Computed values

LiVO3 (P21/c) by r2SCAN → lattice thermal conductivity along a at 300 K by the Boltzmann equation in r2SCAN 2.31 W/(m K), lattice thermal conductivity along b at 300 K by the Boltzmann equation in r2SCAN 1.37 W/(m K), lattice thermal conductivity along c at 300 K by the Boltzmann equation in r2SCAN 1.20 W/(m K), free path beyond which half of the heat is carried at 300 K by the Boltzmann equation in r2SCAN 2.9 nm, mean lattice thermal conductivity with one isotope of each element at 300 K by the Boltzmann equation in r2SCAN 1.62 W/(m K), share of the heat-carrying phonons' scattering that is by four-phonon collisions at 300 K by the Boltzmann equation in r2SCAN 19.2 %
Sr5Bi2O2 (P4/mmm) by r2SCAN → lattice thermal conductivity along a at 300 K by the Boltzmann equation in r2SCAN 2.27 W/(m K), lattice thermal conductivity along b at 300 K by the Boltzmann equation in r2SCAN 2.27 W/(m K), lattice thermal conductivity along c at 300 K by the Boltzmann equation in r2SCAN 1.93 W/(m K), free path beyond which half of the heat is carried at 300 K by the Boltzmann equation in r2SCAN 10.9 nm, mean lattice thermal conductivity with one isotope of each element at 300 K by the Boltzmann equation in r2SCAN 2.16 W/(m K), share of the heat-carrying phonons' scattering that is by four-phonon collisions at 300 K by the Boltzmann equation in r2SCAN 9.6 %
Zn3WN4 (Pmn21) by r2SCAN → lattice thermal conductivity along a at 300 K by the Boltzmann equation in r2SCAN 36.89 W/(m K), lattice thermal conductivity along b at 300 K by the Boltzmann equation in r2SCAN 33.15 W/(m K), lattice thermal conductivity along c at 300 K by the Boltzmann equation in r2SCAN 41.30 W/(m K), free path beyond which half of the heat is carried at 300 K by the Boltzmann equation in r2SCAN 213.3 nm, mean lattice thermal conductivity with one isotope of each element at 300 K by the Boltzmann equation in r2SCAN 42.02 W/(m K), share of the heat-carrying phonons' scattering that is by four-phonon collisions at 300 K by the Boltzmann equation in r2SCAN 8.2 %
BaZrN2 (P4/nmm) by r2SCAN → lattice thermal conductivity along a at 300 K by the Boltzmann equation in r2SCAN 5.69 W/(m K), lattice thermal conductivity along b at 300 K by the Boltzmann equation in r2SCAN 5.69 W/(m K), lattice thermal conductivity along c at 300 K by the Boltzmann equation in r2SCAN 3.20 W/(m K), free path beyond which half of the heat is carried at 300 K by the Boltzmann equation in r2SCAN 7.6 nm, mean lattice thermal conductivity with one isotope of each element at 300 K by the Boltzmann equation in r2SCAN 4.89 W/(m K), share of the heat-carrying phonons' scattering that is by four-phonon collisions at 300 K by the Boltzmann equation in r2SCAN 11.7 %
SiSb (C2/m) by r2SCAN+D4 → lattice thermal conductivity along a at 300 K by the Boltzmann equation in r2SCAN 3.95 W/(m K), lattice thermal conductivity along b at 300 K by the Boltzmann equation in r2SCAN 25.02 W/(m K), lattice thermal conductivity along c at 300 K by the Boltzmann equation in r2SCAN 5.79 W/(m K), share of the heat-carrying phonons' scattering that is by four-phonon collisions at 300 K by the Boltzmann equation in r2SCAN 7.0 %, free path beyond which half of the heat is carried at 300 K by the Boltzmann equation in r2SCAN 98.0 nm, mean lattice thermal conductivity with one isotope of each element at 300 K by the Boltzmann equation in r2SCAN 12.58 W/(m K)
TmCuZnS3 (R3m) by r2SCAN+rVV10 → lattice thermal conductivity along a at 300 K by the Boltzmann equation in r2SCAN 7.07 W/(m K), lattice thermal conductivity along b at 300 K by the Boltzmann equation in r2SCAN 7.07 W/(m K), lattice thermal conductivity along c at 300 K by the Boltzmann equation in r2SCAN 4.12 W/(m K), free path beyond which half of the heat is carried at 300 K by the Boltzmann equation in r2SCAN 78.6 nm, mean lattice thermal conductivity with one isotope of each element at 300 K by the Boltzmann equation in r2SCAN 6.15 W/(m K), share of the heat-carrying phonons' scattering that is by four-phonon collisions at 300 K by the Boltzmann equation in r2SCAN 14.0 %
InGeSe3 (P-31m) by r2SCAN+rVV10 → lattice thermal conductivity along a at 300 K by the Boltzmann equation in r2SCAN 4.56 W/(m K), lattice thermal conductivity along b at 300 K by the Boltzmann equation in r2SCAN 4.56 W/(m K), lattice thermal conductivity along c at 300 K by the Boltzmann equation in r2SCAN 1.29 W/(m K), free path beyond which half of the heat is carried at 300 K by the Boltzmann equation in r2SCAN 52.4 nm, mean lattice thermal conductivity with one isotope of each element at 300 K by the Boltzmann equation in r2SCAN 3.50 W/(m K), share of the heat-carrying phonons' scattering that is by four-phonon collisions at 300 K by the Boltzmann equation in r2SCAN 6.0 %
chalcopyrite BeSiAs2 (I-42d) by r2SCAN → lattice thermal conductivity along a at 300 K by the Boltzmann equation in r2SCAN 123.53 W/(m K), lattice thermal conductivity along b at 300 K by the Boltzmann equation in r2SCAN 123.53 W/(m K), lattice thermal conductivity along c at 300 K by the Boltzmann equation in r2SCAN 124.89 W/(m K), free path beyond which half of the heat is carried at 300 K by the Boltzmann equation in r2SCAN 383.8 nm, mean lattice thermal conductivity with one isotope of each element at 300 K by the Boltzmann equation in r2SCAN 125.18 W/(m K), share of the heat-carrying phonons' scattering that is by four-phonon collisions at 300 K by the Boltzmann equation in r2SCAN 13.8 %
BaLa2O4 (Pnma) by r2SCAN → lattice thermal conductivity along a at 300 K by the Boltzmann equation in r2SCAN 1.49 W/(m K), lattice thermal conductivity along b at 300 K by the Boltzmann equation in r2SCAN 2.73 W/(m K), lattice thermal conductivity along c at 300 K by the Boltzmann equation in r2SCAN 1.34 W/(m K), free path beyond which half of the heat is carried at 300 K by the Boltzmann equation in r2SCAN 11.7 nm, mean lattice thermal conductivity with one isotope of each element at 300 K by the Boltzmann equation in r2SCAN 1.86 W/(m K), share of the heat-carrying phonons' scattering that is by four-phonon collisions at 300 K by the Boltzmann equation in r2SCAN 17.9 %
Sr2OSe (Pmmn) by r2SCAN → lattice thermal conductivity along a at 300 K by the Boltzmann equation in r2SCAN 3.62 W/(m K), lattice thermal conductivity along b at 300 K by the Boltzmann equation in r2SCAN 4.44 W/(m K), lattice thermal conductivity along c at 300 K by the Boltzmann equation in r2SCAN 3.03 W/(m K), free path beyond which half of the heat is carried at 300 K by the Boltzmann equation in r2SCAN 15.3 nm, mean lattice thermal conductivity with one isotope of each element at 300 K by the Boltzmann equation in r2SCAN 3.75 W/(m K), share of the heat-carrying phonons' scattering that is by four-phonon collisions at 300 K by the Boltzmann equation in r2SCAN 13.5 %
stannite CuZn2GaS4 by r2SCAN → lattice thermal conductivity along a at 300 K by the Boltzmann equation in r2SCAN 15.87 W/(m K), lattice thermal conductivity along b at 300 K by the Boltzmann equation in r2SCAN 15.87 W/(m K), lattice thermal conductivity along c at 300 K by the Boltzmann equation in r2SCAN 16.80 W/(m K), free path beyond which half of the heat is carried at 300 K by the Boltzmann equation in r2SCAN 310.2 nm, mean lattice thermal conductivity with one isotope of each element at 300 K by the Boltzmann equation in r2SCAN 16.43 W/(m K), share of the heat-carrying phonons' scattering that is by four-phonon collisions at 300 K by the Boltzmann equation in r2SCAN 14.6 %
Sc2(CN2)3 (R-3c) by r2SCAN → lattice thermal conductivity along a at 300 K by the Boltzmann equation in r2SCAN 4.06 W/(m K), lattice thermal conductivity along b at 300 K by the Boltzmann equation in r2SCAN 4.06 W/(m K), lattice thermal conductivity along c at 300 K by the Boltzmann equation in r2SCAN 6.68 W/(m K), free path beyond which half of the heat is carried at 300 K by the Boltzmann equation in r2SCAN 15.7 nm, mean lattice thermal conductivity with one isotope of each element at 300 K by the Boltzmann equation in r2SCAN 4.94 W/(m K), share of the heat-carrying phonons' scattering that is by four-phonon collisions at 300 K by the Boltzmann equation in r2SCAN 36.5 %